Rb2KRhF6 [Fm-3m] by rev-vdW-DF2 => unit cell volume (40 atoms) 710.9 Å³, volume per atom 17.77 Å³
CaMg2Ag3 [P4/mmm] by GGA-PBEsol => volume of the unit cell 119.0 Å³, number of formula units Z 1
Rh4Sb4SeS3 [R3] by SevenNet-0 (machine-learned potential) => unit cell volume (hexagonal axes) 695.0 Å³, number of atoms in the cell 36
Zr2NbMoC3 [R3m] by SevenNet-l3i5 (machine-learned potential) => unit-cell volume (hexagonal axes, 21 atoms) 283.0 Å³
Cs2SnI2Br4 [I4/mmm] by r²SCAN+rVV10 => cell volume V (Z = 2) 681.5 Å³
LiNbIrAl [F-43m] by r²SCAN+rVV10 => unit cell volume (16 atoms) 229.9 Å³
orthorhombic yttrium orthoaluminate by r²SCAN+U => cell volume V 203.6 Å³, number of atoms in the cell 20
GaAlS3 [R32] by MACE-MPA-0+D3(BJ) (machine-learned potential) => unit-cell volume (hexagonal axes, 30 atoms) 529.2 Å³
InSbV2O8 [P2] by r²SCAN => unit-cell volume 227.7 Å³, number of atoms in the cell 12
Fe4Ni [Fmmm] by PET-OMat-S (machine-learned potential) => conventional cell volume (20 atoms) 228.3 Å³, volume per atom 11.42 Å³
Ga2Sn2Bi [I4/mmm] by MACE-MPA-0 (machine-learned potential) => unit-cell volume 261.3 Å³, number of atoms in the cell 10
B3N2As [P-6m2] by rev-vdW-DF2 => unit cell volume 147.8 Å³, number of formula units Z 2, volume per atom 12.32 Å³
Ta [Im-3m] by optB86b-vdW => cell volume V (2 atoms) 35.76 Å³
CrFeGe [P-62m] by r²SCAN => unit cell volume 123.7 Å³, number of atoms in the cell 9
niobium disulphide (NbS2) [P-3m1] by GFN1-xTB (tight binding) => cell volume V 45.92 Å³, number of atoms in the cell 3
MgBeSnPbP4 [Ama2] by r²SCAN => unit cell volume 734.1 Å³, number of formula units Z 4
RbCr2SbTe2 [P63/mmc] by r²SCAN+rVV10 => cell volume 329.5 Å³, number of formula units Z 2, volume per atom 27.46 Å³
manganese phosphide (MnP) [Cmcm] by PET-OMat-S (machine-learned potential) => cell volume (Z = 4) 92.02 Å³, volume per atom 11.50 Å³
W3MoS4O4 [Cm] by PET-MAD-S 1.6+D3(BJ) (machine-learned potential) => unit-cell volume (24 atoms) 356.8 Å³
Ta3Nb3S8 [Pm] by GGA-PBEsol => unit-cell volume 261.6 Å³, number of atoms in the cell 14
Cs2ZnO2 [P2_1/c] by r²SCAN => unit-cell volume (Z = 8) 952.4 Å³
YGa2 [C2/m] by GGA-PBEsol => cell volume (Z = 4) 247.2 Å³
antiperovskite Ca3GeN by PW91 => unit cell volume (5 atoms) 111.8 Å³
Zr2VH6 [I4/mmm] by r²SCAN => unit-cell volume 149.9 Å³, number of formula units Z 2, volume per atom 8.330 Å³